Simulation summary

rhombohedral Hf2CCd [R3m], on the lattice of Hf2CSn / HSE06 / computed band-gap energy: 0.0 eV
tetragonal FeBa3SbO7 [I4mm] / r2SCAN+U / mean Bader charge on barium atoms: 1.56 e / mean Bader charge on iron atoms: 1.83 e / mean Bader charge on antimony atoms: 3.04 e / mean Bader charge on oxygen atoms: -1.36 e